First-principles data

PET-OMat-S (machine-learned potential) run on CoAl (Pmmn) finished: unit cell volume = 49.13 Å³, number of atoms in the cell = 4, volume per atom = 12.28 Å³
GFN1-xTB (tight binding) run on Al₂PAs (P3m1) finished: unit cell volume = 257.8 Å³, number of formula units Z = 3
r2SCAN run on WTi₃C₄ (I4/mmm) finished: cell volume V (16 atoms) = 161.6 Å³
PET-MAD-S 1.6 (machine-learned potential) run on GeSi₂ (P-3m1) finished: cell volume V (6 atoms) = 125.9 Å³
r2SCAN run on SrEu(CO₃)₂ (Pm) finished: volume of the conventional unit cell = 132.4 Å³, number of formula units Z = 1, volume per atom = 13.24 Å³
optB86b-vdW run on PdPtAg₂ (F222) finished: cell volume (Z = 4) = 256.0 Å³, volume per atom = 16.00 Å³
r2SCAN run on La₃LuZr₄O₁₄ (R-3m) finished: volume of the unit cell (hexagonal axes) = 922.7 Å³, number of atoms in the cell = 66
r²SCAN+rVV10 run on Sb₂C₆AsF₉ (P1) finished: unit cell volume = 248.2 Å³, number of formula units Z = 1
PET-OMat-S+D3(BJ) (machine-learned potential) run on Ga₂Te₅ (Cmc2₁) finished: unit cell volume (Z = 4) = 866.8 Å³, volume per atom = 30.96 Å³
r2SCAN run on NbWNi₆ (Pmm2) finished: unit cell volume = 94.32 Å³, number of atoms in the cell = 8
r2SCAN run on Yb-211 (BaYb₂CuO₅) finished: volume of the conventional unit cell = 476.6 Å³, number of atoms in the cell = 36
rVV10 run on HfS3 (P21/m) finished: unit cell volume = 168.1 Å³, number of formula units Z = 2
r2SCAN run on SrAg3S3 (R-3) finished: unit-cell volume (hexagonal axes, 42 atoms) = 978.2 Å³
r²SCAN+rVV10 run on NiSiS (Pca2₁) finished: volume of the unit cell (Z = 4) = 166.1 Å³, volume per atom = 13.84 Å³
HSE06 run on LaIrO₃ (Pnma) finished: conventional cell volume (20 atoms) = 251.4 Å³
PET-OMAD-S (machine-learned potential) run on body-centered cubic Na finished: volume of the conventional unit cell (2 atoms) = 72.48 Å³